formula & theory & remark & static relative permittivity \\
\hline
a-Si$_{0.76}$La$_{0.18}$Al$_{0.06}$O$_{0.595}$N$_{0.857}$ & r2SCAN & a learned potential made the glass & 10.898 \\
tantalum lanthanum aluminum oxide glass (Ta0.6La0.24Al0.16O2.1) & r2SCAN & a learned potential made the glass & 19.517 \\
amorphous Sb29Ge26Te24Se21 & r2SCAN & a learned potential made the glass & 31.803 \\
Se-S-Ge-Te glass (26 at.% S, 13 at.% Ge and 8 at.% Te, balance Se) & r2SCAN & a learned potential made the glass & 8.104 \\
amorphous Si64Ba36 oxynitride with 49% N & r2SCAN & a learned potential made the glass & 10.984 \\
zinc gallium tin tungsten oxide glass (Zn0.5Ga0.23Sn0.15W0.12O1.505) & r2SCAN & a learned potential made the glass & 13.541 \\
amorphous Si62Al38 oxide & r2SCAN & a learned potential made the glass & 4.983 \\
silicon barium oxide glass (Si0.7Ba0.3O1.7) & r2SCAN & a learned potential made the glass & 7.484 \\
amorphous Si75Na14Ti11 oxide & r2SCAN & a learned potential made the glass & 5.184 \\
Hf-Y-Si-O glass (cation ratio Hf:Y:Si = 83:12:5) & r2SCAN & a learned potential made the glass & 18.501 \\
Si-Ge-B-O glass (cation ratio Si:Ge:B = 88:7:5) & r2SCAN & a learned potential made the glass & 4.059 \\
hafnium lanthanum scandium oxide glass (Hf0.6La0.22Sc0.18O1.8) & r2SCAN & a learned potential made the glass & 20.678 \\
amorphous Hf46Al38Si16 oxide & r2SCAN & a learned potential made the glass & 12.873 \\
Zr-Al-O glass (cation ratio Zr:Al = 77:23) & r2SCAN & a learned potential made the glass & 19.819 \\
amorphous Ta65Ga35 oxide & r2SCAN & a learned potential made the glass & 13.483 \\
amorphous Si51Mg31B18 oxide & r2SCAN & a learned potential made the glass & 5.739 \\